{"formula": "Rb2Pu2O5", "sg": "P4/mmm", "xc": "r²SCAN shifted to the HSE06 gap", "refractive index at long wavelengths": 2.06, "electronic permittivity": 4.24, "refractive index at 589 nm": 2.18, "birefringence at long wavelengths": 0.330, "birefringence at 589 nm": 0.464, "onset of direct absorption at 1 per μm [eV]": 2.68}
{"formula": "Mn1 Na4 Ni3 O8", "sg": "C2/m", "xc": "r²SCAN+U shifted to the HSE06 gap", "refractive index at long wavelengths": 2.25, "electronic permittivity": 5.06, "refractive index at 589 nm": 2.65, "birefringence at long wavelengths": 0.316, "birefringence at 589 nm": 0.668, "onset of direct absorption at 1 per μm [eV]": 2.17}
{"formula": "Cl4 In2 Li1 Na1", "sg": "P1", "xc": "r²SCAN+rVV10 shifted to the HSE06 gap", "refractive index at long wavelengths": 2.11, "electronic permittivity": 4.46, "refractive index at 589 nm": 2.36, "birefringence at long wavelengths": 0.275, "birefringence at 589 nm": 0.671, "onset of direct absorption at 1 per μm [eV]": 1.87}
{"formula": "Br6 In1 Ti1 V1", "sg": "C2", "xc": "r²SCAN+U+rVV10 shifted to the HSE06 gap", "refractive index at long wavelengths": 2.10, "electronic permittivity": 4.42, "refractive index at 589 nm": 2.47, "birefringence at long wavelengths": 0.037, "birefringence at 589 nm": 0.081, "onset of direct absorption at 1 per μm [eV]": 2.00}
{"formula": "F2 Ni1 O4", "sg": "Pca2_1", "xc": "r²SCAN+rVV10 shifted to the HSE06 gap", "refractive index at long wavelengths": 1.73, "electronic permittivity": 3.00, "refractive index at 589 nm": 1.83, "birefringence at long wavelengths": 0.206, "birefringence at 589 nm": 0.272, "Abbe number": 7.8}
{"formula": "Cl6 In2 Pb1 Tl2", "sg": "C2/m", "xc": "r²SCAN+rVV10 shifted to the HSE06 gap", "refractive index at long wavelengths": 2.10, "electronic permittivity": 4.42, "refractive index at 589 nm": 2.22, "birefringence at long wavelengths": 0.077, "birefringence at 589 nm": 0.124, "onset of direct absorption at 1 per μm [eV]": 3.10}
{"formula": "Al3 Cs2 F12 K1", "sg": "R-3m", "xc": "r²SCAN shifted to the HSE06 gap", "refractive index at long wavelengths": 1.42, "electronic permittivity": 2.03, "refractive index at 589 nm": 1.43, "birefringence at long wavelengths": 0.001, "birefringence at 589 nm": 0.001, "Abbe number": 110}
{"formula": "Na2CdGe2S6", "sg": "Cc", "xc": "r²SCAN shifted to the HSE06 gap", "refractive index at long wavelengths": 2.15, "electronic permittivity": 4.61, "refractive index at 589 nm": 2.24, "birefringence at long wavelengths": 0.026, "birefringence at 589 nm": 0.029, "Abbe number": 17}
{"formula": "F1 Nb3 O7", "sg": "Pnma", "xc": "r²SCAN shifted to the HSE06 gap", "refractive index at long wavelengths": 2.12, "electronic permittivity": 4.49, "refractive index at 589 nm": 2.19, "birefringence at long wavelengths": 0.063, "birefringence at 589 nm": 0.080, "Abbe number": 20}
{"formula": "RbScGeBr6", "sg": "P312", "xc": "r²SCAN+rVV10 shifted to the HSE06 gap", "refractive index at long wavelengths": 1.95, "electronic permittivity": 3.79, "refractive index at 589 nm": 2.03, "birefringence at long wavelengths": 0.082, "birefringence at 589 nm": 0.116, "Abbe number": 14}
{"formula": "Co1 O5 Po1 Sr1", "sg": "C2/c", "xc": "r²SCAN+U shifted to the HSE06 gap", "refractive index at long wavelengths": 2.34, "electronic permittivity": 5.49, "refractive index at 589 nm": 2.33, "birefringence at long wavelengths": 0.242, "birefringence at 589 nm": 0.414, "onset of direct absorption at 1 per μm [eV]": 1.30}
{"formula": "Cs1 H2 Rb1 Se2", "sg": "Pm", "xc": "r²SCAN+rVV10 shifted to the HSE06 gap", "refractive index at long wavelengths": 1.76, "electronic permittivity": 3.10, "refractive index at 589 nm": 1.81, "birefringence at long wavelengths": 0.009, "birefringence at 589 nm": 0.018, "Abbe number": 20}